{"compound": "V6CN2", "space_group": "P42/mnm", "method": "DFT-r2SCAN", "V 3d projected DOS at the Fermi level (states/eV per V atom)": 1.29, "C 2p projected DOS at the Fermi level (states/eV per C atom)": 0.086, "N 2p projected DOS at the Fermi level (states/eV per N atom)": 0.087}
{"compound": "Al", "space_group": "I4/mmm", "method": "DFT-r2SCAN", "Al 3p projected DOS at the Fermi level (states/eV per Al atom)": 0.26}
{"compound": "Hf6CN5", "space_group": "C2/m", "method": "DFT-r2SCAN", "Hf 5d projected DOS at the Fermi level (states/eV per Hf atom)": 0.39, "C 2p projected DOS at the Fermi level (states/eV per C atom)": 0.072, "N 2p projected DOS at the Fermi level (states/eV per N atom)": 0.088}
{"compound": "Zn2Ba2GeSi", "space_group": "P4mm", "method": "DFT-r2SCAN", "Ba 5d projected DOS at the Fermi level (states/eV per Ba atom)": 0.11, "Zn 3d projected DOS at the Fermi level (states/eV per Zn atom)": 0.005, "Ge 4s projected DOS at the Fermi level (states/eV per Ge atom)": 0.005, "Ge 4p projected DOS at the Fermi level (states/eV per Ge atom)": 0.18, "Si 3p projected DOS at the Fermi level (states/eV per Si atom)": 0.17}
{"compound": "Bi3Ni4La4Sb5", "space_group": "P-4m2", "method": "r²SCAN+rVV10", "Sb 5p projected DOS at the Fermi level (states/eV per Sb atom)": 0.44}
{"compound": "Sr3AuN", "space_group": "Pm-3m", "method": "r²SCAN+rVV10", "Sr 4d projected DOS at the Fermi level (states/eV per Sr atom)": 0.46, "Au 5d projected DOS at the Fermi level (states/eV per Au atom)": 0.030, "N 2p projected DOS at the Fermi level (states/eV per N atom)": 0.15}
{"compound": "BaCuBi", "space_group": "P-6m2", "method": "r²SCAN+rVV10", "Ba 5d projected DOS at the Fermi level (states/eV per Ba atom)": 0.15, "Cu 3d projected DOS at the Fermi level (states/eV per Cu atom)": 0.004, "Bi 6s projected DOS at the Fermi level (states/eV per Bi atom)": 0.001, "Bi 6p projected DOS at the Fermi level (states/eV per Bi atom)": 0.035}
{"compound": "RuNiCrMo", "space_group": "Pmmm", "method": "DFT-r2SCAN", "Mo 4d projected DOS at the Fermi level (states/eV per Mo atom)": 0.49, "Cr 3d projected DOS at the Fermi level (states/eV per Cr atom)": 0.75, "Ni 3d projected DOS at the Fermi level (states/eV per Ni atom)": 0.40, "Ru 4d projected DOS at the Fermi level (states/eV per Ru atom)": 0.53}
{"compound": "Al9Fe3Ca", "space_group": "C2/m", "method": "DFT-r2SCAN", "Ca 3d projected DOS at the Fermi level (states/eV per Ca atom)": 0.23, "Fe 3d projected DOS at the Fermi level (states/eV per Fe atom)": 0.68, "Al 3p projected DOS at the Fermi level (states/eV per Al atom)": 0.18}
{"compound": "Ir2BaAs2", "space_group": "C2/c", "method": "DFT-r2SCAN", "Ba 5d projected DOS at the Fermi level (states/eV per Ba atom)": 0.22, "Ir 5d projected DOS at the Fermi level (states/eV per Ir atom)": 0.37, "As 4s projected DOS at the Fermi level (states/eV per As atom)": 0.033, "As 4p projected DOS at the Fermi level (states/eV per As atom)": 0.17}
{"compound": "AlRhSc2", "space_group": "P4/mmm", "method": "DFT-r2SCAN", "Sc 3d projected DOS at the Fermi level (states/eV per Sc atom)": 0.54, "Rh 4d projected DOS at the Fermi level (states/eV per Rh atom)": 0.62, "Al 3p projected DOS at the Fermi level (states/eV per Al atom)": 0.23}
{"compound": "Ni6CoZr2", "space_group": "C2/m", "method": "DFT-r2SCAN", "Zr 4d projected DOS at the Fermi level (states/eV per Zr atom)": 0.70, "Co 3d projected DOS at the Fermi level (states/eV per Co atom)": 1.07, "Ni 3d projected DOS at the Fermi level (states/eV per Ni atom)": 0.66}
{"compound": "SnPdNiLaSb", "space_group": "P4/nmm", "method": "DFT-r2SCAN", "La 5d projected DOS at the Fermi level (states/eV per La atom)": 0.45, "La 4f projected DOS at the Fermi level (states/eV per La atom)": 0.096, "Ni 3d projected DOS at the Fermi level (states/eV per Ni atom)": 0.40, "Pd 4d projected DOS at the Fermi level (states/eV per Pd atom)": 0.25, "Sn 5s projected DOS at the Fermi level (states/eV per Sn atom)": 0.053, "Sn 5p projected DOS at the Fermi level (states/eV per Sn atom)": 0.23}
{"compound": "Ti4C2As", "space_group": "Cmcm", "method": "DFT-r2SCAN", "Ti 3d projected DOS at the Fermi level (states/eV per Ti atom)": 0.58, "C 2p projected DOS at the Fermi level (states/eV per C atom)": 0.049, "As 4s projected DOS at the Fermi level (states/eV per As atom)": 0.003, "As 4p projected DOS at the Fermi level (states/eV per As atom)": 0.033}
{"compound": "RhScP", "space_group": "P-62m", "method": "DFT-r2SCAN", "Sc 3d projected DOS at the Fermi level (states/eV per Sc atom)": 0.68, "Rh 4d projected DOS at the Fermi level (states/eV per Rh atom)": 0.78, "P 3p projected DOS at the Fermi level (states/eV per P atom)": 0.27}
{"compound": "MgScB4", "space_group": "Immm", "method": "DFT-r2SCAN", "Sc 3d projected DOS at the Fermi level (states/eV per Sc atom)": 0.32, "B 2p projected DOS at the Fermi level (states/eV per B atom)": 0.15}
{"compound": "ZnAgCa2", "space_group": "P4/mmm", "method": "DFT-r2SCAN", "Ca 3d projected DOS at the Fermi level (states/eV per Ca atom)": 0.72, "Ag 4d projected DOS at the Fermi level (states/eV per Ag atom)": 0.033, "Zn 3d projected DOS at the Fermi level (states/eV per Zn atom)": 0.006}
{"compound": "Sn2Y6AsTe3", "space_group": "C2/m", "method": "r²SCAN+rVV10", "Te 5p projected DOS at the Fermi level (states/eV per Te atom)": 0.054}
{"compound": "Cd23Th6", "space_group": "Fm-3m", "method": "DFT-r2SCAN", "Th 6d projected DOS at the Fermi level (states/eV per Th atom)": 0.98, "Th 5f projected DOS at the Fermi level (states/eV per Th atom)": 0.27, "Cd 4d projected DOS at the Fermi level (states/eV per Cd atom)": 0.007}
{"compound": "Zn6Cu5Ni", "space_group": "Cmmm", "method": "DFT-r2SCAN", "Ni 3d projected DOS at the Fermi level (states/eV per Ni atom)": 0.55, "Cu 3d projected DOS at the Fermi level (states/eV per Cu atom)": 0.073, "Zn 3d projected DOS at the Fermi level (states/eV per Zn atom)": 0.008}
{"compound": "Sn5Ca3", "space_group": "Cmcm", "method": "DFT-r2SCAN", "Ca 3d projected DOS at the Fermi level (states/eV per Ca atom)": 0.29, "Sn 5s projected DOS at the Fermi level (states/eV per Sn atom)": 0.033, "Sn 5p projected DOS at the Fermi level (states/eV per Sn atom)": 0.33}
{"compound": "Au3Rb2", "space_group": "Immm", "method": "DFT-r2SCAN", "Au 5d projected DOS at the Fermi level (states/eV per Au atom)": 0.038}
{"compound": "InAgPt2", "space_group": "Cmmm", "method": "DFT-r2SCAN", "Pt 5d projected DOS at the Fermi level (states/eV per Pt atom)": 0.28, "Ag 4d projected DOS at the Fermi level (states/eV per Ag atom)": 0.085, "In 5s projected DOS at the Fermi level (states/eV per In atom)": 0.041, "In 5p projected DOS at the Fermi level (states/eV per In atom)": 0.25}
{"compound": "Ir2Sr", "space_group": "Fd-3m", "method": "DFT-r2SCAN", "Sr 4d projected DOS at the Fermi level (states/eV per Sr atom)": 0.094, "Ir 5d projected DOS at the Fermi level (states/eV per Ir atom)": 0.83}
{"compound": "Hf3TiIn", "space_group": "Cmcm", "method": "DFT-r2SCAN", "Hf 5d projected DOS at the Fermi level (states/eV per Hf atom)": 0.87, "Ti 3d projected DOS at the Fermi level (states/eV per Ti atom)": 0.89, "In 5s projected DOS at the Fermi level (states/eV per In atom)": 0.026, "In 5p projected DOS at the Fermi level (states/eV per In atom)": 0.27}
{"compound": "RhPdTe6", "space_group": "R-3", "method": "r²SCAN+rVV10", "Pd 4d projected DOS at the Fermi level (states/eV per Pd atom)": 0.34, "Rh 4d projected DOS at the Fermi level (states/eV per Rh atom)": 0.51, "Te 5s projected DOS at the Fermi level (states/eV per Te atom)": 0.034, "Te 5p projected DOS at the Fermi level (states/eV per Te atom)": 0.51}
{"compound": "Mg24Sr5", "space_group": "I-43m", "method": "DFT-r2SCAN", "Sr 4d projected DOS at the Fermi level (states/eV per Sr atom)": 1.33}
{"compound": "Nb2TaS6", "space_group": "C2/m", "method": "r²SCAN+rVV10", "Ta 5d projected DOS at the Fermi level (states/eV per Ta atom)": 0.55, "Nb 4d projected DOS at the Fermi level (states/eV per Nb atom)": 0.97, "S 3p projected DOS at the Fermi level (states/eV per S atom)": 0.17}
{"compound": "Ba6Sr2RhPt", "space_group": "Fm-3m", "method": "DFT-r2SCAN", "Ba 5d projected DOS at the Fermi level (states/eV per Ba atom)": 0.82, "Sr 4d projected DOS at the Fermi level (states/eV per Sr atom)": 0.91, "Rh 4d projected DOS at the Fermi level (states/eV per Rh atom)": 0.12, "Pt 5d projected DOS at the Fermi level (states/eV per Pt atom)": 0.070}
{"compound": "Ni4Mg5Sc9", "space_group": "P4/mmm", "method": "DFT-r2SCAN", "Sc 3d projected DOS at the Fermi level (states/eV per Sc atom)": 0.97, "Ni 3d projected DOS at the Fermi level (states/eV per Ni atom)": 0.22}
{"compound": "Y6Se5S", "space_group": "C2/m", "method": "DFT-r2SCAN", "Y 4d projected DOS at the Fermi level (states/eV per Y atom)": 0.50, "Se 4p projected DOS at the Fermi level (states/eV per Se atom)": 0.047, "S 3p projected DOS at the Fermi level (states/eV per S atom)": 0.023}
{"compound": "AgCuMgY", "space_group": "F-43m", "method": "DFT-r2SCAN", "Y 4d projected DOS at the Fermi level (states/eV per Y atom)": 1.47, "Cu 3d projected DOS at the Fermi level (states/eV per Cu atom)": 0.11, "Ag 4d projected DOS at the Fermi level (states/eV per Ag atom)": 0.060}